DFT results

When Ag4SnBi (F-43m) is calculated with r2SCAN, the unit-cell volume (24 atoms) is 508.5 Å³.

We ran HSE06 on ordered Mg0.25Zn0.5Hg0.25Te (I-4) and found that its unit cell volume is 505.7 Å³ and its number of atoms in the cell is 16.

When HfW4Si3C8 (P3m1) is calculated with PBEsol, the cell volume V is 194.1 Å³ and the number of formula units Z is 1.

We ran r2SCAN+SOC on Hf2NbAu (P4/mmm) and found that its unit cell volume is 77.57 Å³ and its number of formula units Z is 1.

We ran r2SCAN+rVV10 on Cu3PdSbSe5 (Pma2) and found that its unit-cell volume is 849.2 Å³, its number of atoms in the cell is 40 and its volume per atom is 21.23 Å³.

When GaB2NSb2 (P3m1) is calculated with PET-OMAD-S (machine-learned potential), the volume of the unit cell is 95.59 Å³, the number of atoms in the cell is 6 and the volume per atom is 15.93 Å³.

When KErS2 (R-3m) is calculated with r2SCAN (remark: not the ground state), the unit cell volume (hexagonal axes, Z = 3) is 305.0 Å³.

We ran optB88-vdW on PoAlGaS4 (I-4) and found that its volume of the unit cell (14 atoms) is 335.3 Å³.

We ran r2SCAN on CsBa2YPa2O9 (P-3m1) and found that its volume of the unit cell is 258.4 Å³ and its number of atoms in the cell is 15.

When Mg3Ga (I4/mmm) is calculated with PBEsol, the unit-cell volume (Z = 2) is 162.0 Å³.

We ran r2SCAN on Zr3Mn4Ge4 (Immm) and found that its unit-cell volume (Z = 2) is 366.7 Å³.

When cadmium silicon diarsenide (CdSiAs2) (Pna21) is calculated with r2SCAN+rVV10, the volume of the conventional unit cell (16 atoms) is 379.7 Å³.

When fcc metallic silver is calculated with PET-OMat-S (machine-learned potential), the unit-cell volume (4 atoms) is 71.45 Å³.

We ran PBEsol on PdCu6Zn (P4/mmm) and found that its cell volume is 95.95 Å³ and its number of atoms in the cell is 8.

We ran r2SCAN on La2IrGa2 (C2/m) and found that its unit cell volume (Z = 4) is 481.4 Å³.

We ran MACE-MPA-0 (machine-learned potential) on TaIr5 (C2/m) and found that its cell volume V is 179.3 Å³, its number of formula units Z is 2 and its volume per atom is 14.94 Å³.

When Li2PtAl (F-43m) is calculated with r2SCAN, the unit cell volume is 217.3 Å³ and the number of atoms in the cell is 16.

We ran PET-OMat-S (machine-learned potential) on HfZrC2 (P4/mmm) and found that its conventional cell volume is 51.17 Å³ and its number of atoms in the cell is 4.

When La2CoNi (R3m) is calculated with PET-OMat-S (machine-learned potential), the unit cell volume (hexagonal axes, Z = 3) is 309.8 Å³.

We ran CHGNet 0.3.0 (machine-learned potential) on WSn2 (P6422) and found that its conventional cell volume (Z = 3) is 183.3 Å³.

We ran BEEF-vdW on C15H10O2 (P-1) and found that its volume of the conventional unit cell is 567.6 Å³ and its number of atoms in the cell is 54.

We ran PBEsol on body-centered tetragonal indium metal and found that its cell volume V (2 atoms) is 51.08 Å³.

We ran rigid-ion Morse (force field) on strontium zincate (SrZnO2) (R-3m) (remark: doubtful: it relaxed to a cell whose proportions differ from the given one's by over 8%) and found that its volume of the conventional unit cell (hexagonal axes) is 235.9 Å³ and its number of atoms in the cell is 12.

When Sr5Bi2Se2S6 (P-3m1) is calculated with r2SCAN+rVV10, the unit cell volume is 413.0 Å³ and the number of atoms in the cell is 15.